DFT results

Experiment gives MgAg (Pm-3m) a linear thermal expansion coefficient of 21 10⁻⁶/K (293 K) and a heat capacity of 50.2 J/(mol K) (298 K). When B2 MgAg is calculated with PBEsol, the mean coefficient of linear thermal expansion at room temperature is 20.16 ppm/K, the mean Gruneisen parameter ⟨γ⟩ (300 K) is 1.995, the C$_p$ at room temperature is 49.36 J/(mol K) and the entropy at 298.15 K is 75.38 J/(mol K).
When AuIn2 (space group Fm-3m) (at 4 GPa) is calculated with PET-OMAD-S (machine-learned potential), the frequency of the lowest Γ-point optical mode (negative values denote imaginary frequencies) is 130.5 1/cm, the mean coefficient of linear thermal expansion at room temperature is 17.79 ppm/K, the mean Gruneisen parameter ⟨γ⟩ (300 K) is 2.645, the C$_p$ at room temperature is 76.08 J/(mol K) and the entropy at 298.15 K is 133.59 J/(mol K).
We ran r2SCAN, harmonic on KAu$_3$S$_2$ (space group P$\bar{3}$m1) (element: K) and found that its high-to-low edge ratio of the lowest-lying vibrational band gap at the r2SCAN level (1 if no gap opens) is 2.64, its E$_{ZPE}$ (r2SCAN) is 24.8 meV per atom, its r2SCAN vibrational entropy at 298 K is 288.0 J/(mol K), its K phonon band center from r2SCAN is 54 1/cm, its mean force constant of K (r2SCAN) is 7 N/m and its RMS displacement of K along one axis at 0 K (r2SCAN) is 0.0928 Å.
Measurements on CdSe (α, P63mc) find a standard entropy of 85 J/(mol K) (298.15 K, second law evaluation, transpiration vapour pressure). We ran PBEsol on CdSe (space group P63/mmc) and found that its entropy at 298.15 K is 92.52 J/(mol K).
When Li$_2$NbSe$_2$Br (space group P6$_3$/mmc) is calculated with r2SCAN+rVV10, harmonic, the high-to-low edge ratio of the lowest-lying vibrational band gap at the r2SCAN level (1 if no gap opens) is 1, the E$_{ZPE}$ (r2SCAN) is 37.0 meV per atom and the r2SCAN vibrational entropy at 298 K is 177.0 J/(mol K).
We ran a learned potential, quasi-harmonic to first order, at constant pressure, on a structure that the potential relaxed and DFT didn't on Mg$_2$TiIr$_5$B$_2$ (space group P4/mbm) and found that its heat capacity at constant pressure at 300 K by a learned potential is 218 J/(mol K).
We ran a learned potential, quasi-harmonic to first order, at constant pressure, on a structure that the potential relaxed and DFT didn't on BaAu$_4$Sn$_{12}$ (space group Im$\bar{3}$) and found that its heat capacity at constant pressure at 300 K by a learned potential is 420 J/(mol K).
When defect chalcopyrite cadmium indium selenide (CdIn2Se4) is calculated with PBEsol, the mean coefficient of linear thermal expansion at room temperature is 9.329 ppm/K, the mean Gruneisen parameter ⟨γ⟩ (300 K) is 0.579, the C$_p$ at room temperature is 168.70 J/(mol K) and the entropy at 298.15 K is 291.90 J/(mol K).
When LuTcB$_4$ (space group Cmmm) is calculated with PBEsol, harmonic, at constant volume, the harmonic lattice specific heat at 298 K computed with the PBEsol functional is 97.8 J/(mol K).
We ran PBEsol on Al$_3$PAs$_2$ (space group I$\bar{4}$m2) and found that its frequency of the lowest Γ-point optical mode (negative values denote imaginary frequencies) is 88.47 1/cm, its mean coefficient of linear thermal expansion at room temperature is 3.567 ppm/K, its mean Gruneisen parameter ⟨γ⟩ (300 K) is 0.505, its C$_p$ at room temperature is 129.96 J/(mol K) and its entropy at 298.15 K is 153.24 J/(mol K).
We ran PET-OMAD, quasi-harmonic to first order, at constant pressure (on a structure that the potential relaxed and DFT didn't) on Ba2H3I (space group P-3m1) and found that its heat capacity at constant pressure at 300 K by a learned potential is 112.8 J/(mol K).
We ran PBEsol, harmonic on B2 ScIr and found that its ω$_{upper}$/ω$_{lower}$ for the first phonon band gap (PBEsol, 1 if none) is 1.35, its PBEsol zero-point energy is 33.7 meV per atom and its vibrational entropy at 298 K (PBEsol) is 63.6 J/(mol K).
When LaCoGe$_3$ (space group I4mm) (element: La) is calculated with PBEsol, harmonic, the ω$_{upper}$/ω$_{lower}$ for the first phonon band gap (PBEsol, 1 if none) is 1, the PBEsol zero-point energy is 30.4 meV per atom, the vibrational entropy at 298 K (PBEsol) is 169.0 J/(mol K), the average La vibrational frequency (PBEsol) is 112 1/cm, the PBEsol ⟨F⟩ of La is 113 N/m and the La RMS thermal displacement per Cartesian direction at 0 K from PBEsol is 0.0348 Å.
We ran PBEsol, harmonic, at constant volume on Hf$_3$Ge$_2$ (space group P4/mbm) (element: Ge) and found that its harmonic lattice specific heat at 298 K computed with the PBEsol functional is 118.5 J/(mol K).
When ordered Al$_{0.5}$Ga$_{0.5}$P (space group P$\bar{4}$m2) is calculated with PBEsol, the frequency of the lowest Γ-point optical mode (negative values denote imaginary frequencies) is 116.8 1/cm, the mean coefficient of linear thermal expansion at room temperature is 3.748 ppm/K, the mean Gruneisen parameter ⟨γ⟩ (300 K) is 0.555, the C$_p$ at room temperature is 42.54 J/(mol K) and the entropy at 298.15 K is 47.76 J/(mol K).
When CsErZnTe$_3$ (space group Cmcm) is calculated with PBEsol, harmonic, at constant volume, the harmonic lattice specific heat at 298 K computed with the PBEsol functional is 146.4 J/(mol K).
We ran harmonic phonons (r2SCAN+U, with PBEsol+U's Born charges) on Li$_2$CrO$_3$ (space group C2/c) and found that its lattice vibrational entropy at 298 K from r²SCAN+U harmonic phonons is 87.0 J/(mol K), its lowest phonon frequency at cell-doubling wave vectors (r2SCAN+U, negative if imaginary) is 90 1/cm, its ratio of upper to lower edge of the lowest phonon band gap (r2SCAN+U, 1 if no gap) is 1.09, its r2SCAN+U maximum zone-center phonon frequency without the nonanalytic correction is 808 1/cm, its largest imaginary phonon frequency (r2SCAN+U, reported as negative, 0 if none) is 0 1/cm and its softest zone-centre optic mode frequency (r²SCAN+U, negative when imaginary) is 188 1/cm.
We ran PET-OMAD-S (machine-learned potential) on CdZn$_2$Se$_2$Te (space group P3m1) and found that its frequency of the lowest Γ-point optical mode (negative values denote imaginary frequencies) is 33.13 1/cm, its mean coefficient of linear thermal expansion at room temperature is 6.811 ppm/K, its basal-plane linear expansion coefficient α$_⊥$ at room temperature is 6.164 ppm/K, its c-axis coefficient of thermal expansion (CTE) at room temperature is 8.105 ppm/K, its mean Gruneisen parameter ⟨γ⟩ (300 K) is 0.708 and its C$_p$ at room temperature is 144.30 J/(mol K).
We ran r2SCAN, harmonic, at constant volume on rock-salt ScSe (space group Fm-3m) and found that its r2SCAN harmonic phonon heat capacity at 298 K is 47.4 J/(mol K).
When CuNiCo$_2$O$_4$ (space group P2/m) is calculated with a learned potential, harmonic, on a structure that the potential relaxed and DFT didn't, the upper-to-lower edge frequency ratio of the lowest phonon band gap (machine-learning potential, 1 if no gap) is 1, the zero-point energy from a machine-learned potential is 56.9 meV per atom and the vibrational entropy at 298 K from a machine-learning potential is 164.8 J/(mol K).
When InAl$_2$P$_2$N (space group P3m1) is calculated with PET-OMAD-S (machine-learned potential), the entropy at 298.15 K is 134.52 J/(mol K).
When half-Heusler ZrIrSb (element: Sb) is calculated with PBEsol, harmonic, at constant volume, the harmonic lattice specific heat at 298 K computed with the PBEsol functional is 70.8 J/(mol K).
When Pr2PbN (space group P63/mmc) is calculated with PBEsol, quasi-harmonic to first order, at constant pressure, the isobaric heat capacity C$_p$ at room temperature (PBEsol) is 95.2 J/(mol K).
When ScRhSi2 (space group Pnma) is calculated with PET-MAD, by thermodynamic integration, the T$_m$ (universal MLIP) is 1501 K, the melting enthalpy ΔH$_m$ from a foundation-model potential is 99.6 kJ/mol and the ΔV/V on melting (uMLIP) is 7.3 %.
We ran PBEsol, harmonic on Re$_3$SnAs$_6$ (space group I4/mmm) (element: Sn) and found that its ω$_{upper}$/ω$_{lower}$ for the first phonon band gap (PBEsol, 1 if none) is 1, its PBEsol zero-point energy is 34.6 meV per atom, its vibrational entropy at 298 K (PBEsol) is 300 J/(mol K), its average Sn vibrational frequency (PBEsol) is 155 1/cm, its PBEsol ⟨F⟩ of Sn is 192 N/m and its Sn RMS thermal displacement per Cartesian direction at 0 K from PBEsol is 0.0325 Å.
When Sc$_2$Re$_3$Al (space group P6$_3$/mmc) is calculated with PBEsol, quasi-harmonic to first order, at constant pressure, with the electrons' part, if any, the isobaric heat capacity C$_p$ at room temperature (PBEsol) is 142.2 J/(mol K).
In experiments on CdS (P63mc), the Grüneisen parameter is 0.49 (298 K) and the heat capacity is 47.3 J/(mol K) (298 K). In experiments on CdS (hexagonal, P63mc), the linear thermal expansion coefficient is 4 10⁻⁶/K (300 K). In experiments on CdS (wurtzite, P63mc), the standard entropy is 71 J/(mol K) (298 K). When cubic cadmium(II) sulfide (CdS) (space group F$\bar{4}$3m) is calculated with PET-OMAD-S (machine-learned potential), the mean coefficient of linear thermal expansion at room temperature is 3.528 ppm/K, the mean Gruneisen parameter ⟨γ⟩ (300 K) is 0.410, the C$_p$ at room temperature is 46.42 J/(mol K) and the entropy at 298.15 K is 72.90 J/(mol K).
We ran PBEsol on Na2LiY3S6 (space group C2/m) and found that its mean coefficient of linear thermal expansion at room temperature is 21.36 ppm/K, its mean Gruneisen parameter ⟨γ⟩ (300 K) is 1.695, its C$_p$ at room temperature is 286.9 J/(mol K) and its entropy at 298.15 K is 363.0 J/(mol K).
We ran a learned potential, harmonic, at constant volume, on a structure that the potential relaxed and DFT didn't on LiRh$_6$B$_4$ (space group P$\bar{6}$m2) and found that its constant-volume heat capacity C$_V$ at 298 K (MLIP, harmonic approximation) is 232 J/(mol K).
Experimentally, SiO2 (low cristobalite (α), P41212) at ambient pressure has a standard entropy of 43.26 J/(mol K) (298 K). Experimentally, SiO2 (quartz, P3121) at ambient pressure has a Grüneisen parameter of 0.667. Experimentally, SiO2 (α-cristobalite, P41212) at ambient pressure has a linear thermal expansion coefficient of 12.5 10⁻⁶/K (293 to 373 K) and a heat capacity of 44.2 J/(mol K). When low cristobalite (silicon dioxide) (SiO2) (pressure: 3 GPa) is calculated with PBEsol, the frequency of the lowest Γ-point optical mode (negative values denote imaginary frequencies) is 79.42 1/cm, the mean coefficient of linear thermal expansion at room temperature is 13.89 ppm/K, the mean Gruneisen parameter ⟨γ⟩ (300 K) is 0.552, the C$_p$ at room temperature is 44.73 J/(mol K) and the entropy at 298.15 K is 43.02 J/(mol K).
We ran PBEsol on Ga$_3$Sb$_2$As (space group I$\bar{4}$m2) and found that its frequency of the lowest Γ-point optical mode (negative values denote imaginary frequencies) is 51.49 1/cm, its mean coefficient of linear thermal expansion at room temperature is 6.605 ppm/K, its mean Gruneisen parameter ⟨γ⟩ (300 K) is 0.751, its C$_p$ at room temperature is 142.62 J/(mol K) and its entropy at 298.15 K is 222.60 J/(mol K).
When Cu$_3$In$_2$GaO$_6$ (space group C2/m) is calculated with PET-OMAD-S (machine-learned potential), the mean coefficient of linear thermal expansion at room temperature is 6.168 ppm/K, the mean Gruneisen parameter ⟨γ⟩ (300 K) is 0.948, the C$_p$ at room temperature is 240.7 J/(mol K) and the entropy at 298.15 K is 272.3 J/(mol K).